First-principles data

Q: What does r²SCAN with HSE06 band edges give for Si on Ga's site in Cu2Ga2TeS3 in C2 (in the growth that favours it most) (remark: further charges may be stable)?
A: The E_f(q = +1, E_F = E_VBM) is -0.20 eV, the E_f(q = 0, E_F = E_VBM) is 1.49 eV and the E_f(q = -1, E_F = E_VBM) is 3.03 eV.

Q: What does r²SCAN+rVV10 with HSE06 band edges give for the Ti self-interstitial (Ti_{i}) in RbTi2Br9 in P2/c (at the chemical potentials of the host's decomposition phases) (remark: further charges may be stable)?
A: The E_f(q = +4, E_F = E_VBM) is -3.09 eV, the E_f(q = +3, E_F = E_VBM) is -3.24 eV, the E_f(q = +2, E_F = E_VBM) is -2.32 eV, the E_f(q = +1, E_F = E_VBM) is -0.85 eV and the E_f(q = 0, E_F = E_VBM) is 1.03 eV.

Task: estimate the r²SCAN with HSE06 band edges result for substitutional Ni on the In site (NiIn) in ordered In0.5Al0.5N in I-42d (at the chemical potentials of the host's decomposition phases).
Answer: E_f(q = +3, E_F = E_VBM) 2.50 eV, E_f(q = +2, E_F = E_VBM) 2.19 eV, E_f(q = +1, E_F = E_VBM) 2.21 eV, E_f(q = 0, E_F = E_VBM) 2.75 eV and E_f(q = -1, E_F = E_VBM) 4.78 eV

Task: estimate the r²SCAN with HSE06 band edges result for O vacancy in α-ZnP2O6 in C2/c (site 8f at 0.15 0.49 0.46, in the growth that favours it most) (remark: further charges may be stable).
Answer: E_f(q = +2, E_F = E_VBM) -4.40 eV, E_f(q = 0, E_F = E_VBM) 1.67 eV, E_f(q = -1, E_F = E_VBM) 7.16 eV and E_f(q = -2, E_F = E_VBM) 12.96 eV

Task: estimate the r²SCAN+rVV10 with HSE06 band edges result for Al on Ge's site in Cu2MgGeTe4 in I-42m (in the growth that favours it most).
Answer: E_f(q = 0, E_F = E_VBM) 0.50 eV and E_f(q = -1, E_F = E_VBM) 0.54 eV

Task: estimate the r²SCAN with HSE06 band edges result for a N-on-Zn antisite defect (NZn) in Mg2ZnN2 in I4/mmm (at the chemical potentials of the host's decomposition phases) (remark: further charges may be stable).
Answer: E_f(q = +3, E_F = E_VBM) 0.26 eV, E_f(q = +2, E_F = E_VBM) 0.73 eV and E_f(q = +1, E_F = E_VBM) 1.05 eV

Task: estimate the r²SCAN with HSE06 band edges result for H vacancy in RbZn(HSeO3)2Cl in P2/c (in the growth that favours it most) (remark: further charges may be stable).
Answer: E_f(q = 0, E_F = E_VBM) 0.79 eV and E_f(q = -1, E_F = E_VBM) 3.19 eV

Task: estimate the r²SCAN with HSE06 band edges result for interstitial Hf in Ba2HfO4 in I4/mmm (in the growth that favours it most) (remark: further charges may be stable).
Answer: E_f(q = +4, E_F = E_VBM) -8.65 eV and E_f(q = +1, E_F = E_VBM) 3.92 eV

Q: What does r²SCAN with HSE06 band edges give for a Ta vacancy defect (VTa) in barium yttrium tantalate in Fm-3m (under the most favorable growth conditions for the defect) (remark: The perfect crystal gains by a distortion that a defect or a carrier set off in another calculation, so it is probably unstable at 0 K, and these numbers are for the undistorted form)?
A: The E_f(q = +3, E_F = E_VBM) is 2.38 eV, the E_f(q = +2, E_F = E_VBM) is 3.63 eV, the E_f(q = +1, E_F = E_VBM) is 5.24 eV, the E_f(q = 0, E_F = E_VBM) is 6.75 eV, the E_f(q = -1, E_F = E_VBM) is 8.16 eV and the E_f(q = -2, E_F = E_VBM) is 10.43 eV.

Task: estimate the r²SCAN with HSE06 band edges result for Co on Li's site in Li3BN2 in P21/c (site 4e at 0.24 0.21 0.31, in the growth that favours it most).
Answer: E_f(q = +2, E_F = E_VBM) -0.61 eV, E_f(q = 0, E_F = E_VBM) 2.27 eV, E_f(q = -1, E_F = E_VBM) 5.67 eV and E_f(q = -2, E_F = E_VBM) 9.73 eV

Q: What does r²SCAN with HSE06 band edges give for Zn on Cd's site in CdZn3O4 in Pmn21 (in the growth that favours it most) (remark: Its formation energy is below zero at every Fermi level, so either the crystal takes up this defect in bulk, or a competing phase that would limit it isn't listed)?
A: The E_f(q = 0, E_F = E_VBM) is -0.11 eV.

Task: estimate the r²SCAN with HSE06 band edges result for a K vacancy defect (VK) in KC3O4N3 in C2/m (at the chemical potentials of the host's decomposition phases) (remark: further charges may be stable).
Answer: E_f(q = -1, E_F = E_VBM) 2.58 eV

Task: estimate the r²SCAN+rVV10 with HSE06 band edges result for interstitial Mg in Rb2Mg5As4 in Cmcm (in the growth that favours it most).
Answer: E_f(q = +2, E_F = E_VBM) -0.50 eV

Task: estimate the r²SCAN with HSE06 band edges result for a Li interstitial defect (Li_{i}) in cristobalite-type boron orthophosphate (under the most favorable growth conditions for the defect) (remark: further charges may be stable).
Answer: E_f(q = +1, E_F = E_VBM) -3.94 eV

Q: What does r²SCAN with HSE06 band edges give for substitutional P on the C site (PC) in MgB2C2 in Cmce (Wyckoff site 8f, x = 0, y = 0.08, z = 0.77, optimal growth conditions for forming this defect)?
A: The E_f(q = +1, E_F = E_VBM) is 1.36 eV, the E_f(q = 0, E_F = E_VBM) is 3.13 eV and the E_f(q = -1, E_F = E_VBM) is 5.47 eV.

Q: What does r²SCAN+rVV10 with HSE06 band edges give for substitutional Li on the Mg site (LiMg) in MgHgSn2P4 in I-4 (under the most favorable growth conditions for the defect)?
A: The E_f(q = 0, E_F = E_VBM) is 1.15 eV and the E_f(q = -1, E_F = E_VBM) is 1.18 eV.